Simulation summary

RuB (space group P-6m2), dilute Ag solute by DFT-r2SCAN -> dilute heat of solution of Ag 3.26 eV, heat of solution of silver at its solubility limit 3.26 eV, Ag-induced volume change per dopant atom 4.0 Å³